Calculated properties

r²SCAN gives orthorhombic Au2PtY in Cmcm, no. 63 an interband ε2 (0.5 eV) of 62, an interband ε2 (0.75 eV) of 35, an interband ε2 (1 eV) of 27, an interband ε2 (1.25 eV) of 30, an interband ε2 (1.5 eV) of 24 and an interband ε2 (2 eV) of 18.

r²SCAN predicts that monoclinic Ga2Mg3Ni4 in C2/m, no. 12 has an interband ε2 (3 eV) of 10 and an interband ε2 (5 eV) of 5.8.

r²SCAN gives TiNiIrZn in I-4m2 an interband ε2 (3 eV) of 18 and an interband ε2 (5 eV) of 8.2.

r²SCAN predicts that SrPd2In2 in P4/nmm has an interband ε2 (3 eV) of 5.3 and an interband ε2 (5 eV) of 4.6.

r²SCAN predicts that orthorhombic PPt3Sr in Cmcm, no. 63 has an interband ε2 (3 eV) of 12 and an interband ε2 (5 eV) of 6.0.

r²SCAN predicts that cubic Ge6Os7Tm4 in Im-3m, no. 229 has an interband ε2 (3 eV) of 12 and an interband ε2 (5 eV) of 13.

r²SCAN gives tetragonal AuNiPdPt in P4mm, no. 99 an interband ε2 (0.5 eV) of 96, an interband ε2 (0.75 eV) of 54, an interband ε2 (1 eV) of 41, an interband ε2 (1.25 eV) of 32, an interband ε2 (1.5 eV) of 28 and an interband ε2 (2 eV) of 19.

r²SCAN gives La2ZrNi9 in R-3m an interband ε2 (3 eV) of 16 and an interband ε2 (5 eV) of 9.2.

r²SCAN gives tetragonal InLa2Si2 in P4/mbm, no. 127 an interband ε2 (0.5 eV) of 28, an interband ε2 (0.75 eV) of 25, an interband ε2 (1 eV) of 28, an interband ε2 (1.25 eV) of 28, an interband ε2 (1.5 eV) of 30 and an interband ε2 (2 eV) of 23.

r²SCAN gives monoclinic RhYZn3 in P2_1/m, no. 11 an interband ε2 (0.5 eV) of 60, an interband ε2 (0.75 eV) of 48, an interband ε2 (1 eV) of 38, an interband ε2 (1.25 eV) of 34, an interband ε2 (1.5 eV) of 29 and an interband ε2 (2 eV) of 22.

r²SCAN predicts that tetragonal Al2CuPd in P4/mmm, no. 123 has an interband ε2 (3 eV) of 14 and an interband ε2 (5 eV) of 5.8.

r²SCAN gives triclinic AgFS in P-1, no. 2 an interband ε2 (0.5 eV) of 40, an interband ε2 (0.75 eV) of 18, an interband ε2 (1 eV) of 11, an interband ε2 (1.25 eV) of 4.6, an interband ε2 (1.5 eV) of 3.9 and an interband ε2 (2 eV) of 6.5.

r²SCAN predicts that CaRu2GaC in Cmcm has an interband ε2 (0.5 eV) of 52, an interband ε2 (0.75 eV) of 42, an interband ε2 (1 eV) of 39, an interband ε2 (1.25 eV) of 39, an interband ε2 (1.5 eV) of 27 and an interband ε2 (2 eV) of 17.

r²SCAN predicts that Mg2AgAu9 in P4/mmm has an interband ε2 (3 eV) of 8.7 and an interband ε2 (5 eV) of 4.2.

r²SCAN gives orthorhombic Ga4RhRu3 in Pmmm, no. 47 an interband ε2 (3 eV) of 12 and an interband ε2 (5 eV) of 5.5.

r²SCAN gives antiperovskite AgMn3N an interband ε2 (3 eV) of 12 and an interband ε2 (5 eV) of 7.5.

r²SCAN gives CrNiB in C2/m an interband ε2 (3 eV) of 16 and an interband ε2 (5 eV) of 8.4.

r²SCAN predicts that MoGa3 in C2/m has an interband ε2 (0.5 eV) of 10, an interband ε2 (0.75 eV) of 10, an interband ε2 (1 eV) of 13, an interband ε2 (1.25 eV) of 16, an interband ε2 (1.5 eV) of 17 and an interband ε2 (2 eV) of 21.

r²SCAN gives hexagonal Hf3N in P6_322, no. 182 an interband ε2 (3 eV) of 14 and an interband ε2 (5 eV) of 6.4.

r²SCAN gives tetragonal Pt5SbSi in P4/mmm, no. 123 an interband ε2 (0.5 eV) of 41, an interband ε2 (0.75 eV) of 33, an interband ε2 (1 eV) of 22, an interband ε2 (1.25 eV) of 33, an interband ε2 (1.5 eV) of 36 and an interband ε2 (2 eV) of 27.

r2SCAN+rVV10 predicts that C24H24Cl6Sb in P-1 has an interband ε2 (3 eV) of 0.52 and an interband ε2 (5 eV) of 0.93.

r²SCAN predicts that orthorhombic Cu3Ni in Pmmn, no. 59 has an interband ε2 (3 eV) of 10 and an interband ε2 (5 eV) of 5.8.

r²SCAN predicts that orthorhombic Au3Pd7Zn2 in Fmmm, no. 69 has an interband ε2 (3 eV) of 11 and an interband ε2 (5 eV) of 5.2.

r2SCAN+rVV10 predicts that rhombohedral CaSe8Sr3Y3 in R-3m, no. 166 has an interband ε2 (0.5 eV) of 0.19, an interband ε2 (0.75 eV) of 0.04, an interband ε2 (1 eV) of 0.22, an interband ε2 (1.25 eV) of 0.80, an interband ε2 (1.5 eV) of 0.30 and an interband ε2 (2 eV) of 0.10.